Crystal & Symmetry & Method & Remark & Result \\
\hline
B1 InN & - & DFT (PBE) & - & cell volume V (8 atoms) 104.4 Å³ \\
Ba7Ru4O15Cl2 & R-3m & r2SCAN meta-GGA & - & cell volume V (hexagonal axes, Z = 3) 1515 Å³; volume per atom 18.04 Å³ \\
Cs2SnCl6 & I4/mmm & PET-OMat-S (machine-learned potential) & - & cell volume V 622.5 Å³; number of atoms in the cell 18; volume per atom 34.58 Å³ \\
MoW3S6 & Pm & DFT (PBEsol) & - & cell volume V (10 atoms) 159.7 Å³ \\
chalcopyrite AgGaS2 & I-42d & DFT (PBE) & - & cell volume V 354.1 Å³; number of atoms in the cell 16 \\
TlPb2Br5 & I4/mcm & DFT (PBE) & - & cell volume V 1076 Å³; number of formula units Z 4 \\
Y2FeAlO6 & Fm-3m & DFT (PBE) & - & cell volume V 413.1 Å³; number of atoms in the cell 40 \\
orthorhombic SrCuO2 & - & r2SCAN meta-GGA & - & cell volume V (Z = 4) 215.7 Å³; volume per atom 13.48 Å³ \\
WRuO4 & P-6m2 & PBE+D3(BJ) & - & cell volume V 69.83 Å³; number of formula units Z 1; volume per atom 11.64 Å³ \\
Ti4Fe2O & C2/m & DFT (PBE) & doubtful & cell volume V (Z = 2) 186.0 Å³ \\
Ni(NO3)2 & R-3 & r2SCAN+U & - & cell volume V (hexagonal axes) 1182 Å³; number of atoms in the cell 108 \\
ordered Ge1.5Si1.5N4 & R3 & PET-MAD-S 1.6 (machine-learned potential) & - & cell volume V (hexagonal axes, 42 atoms) 435.0 Å³ \\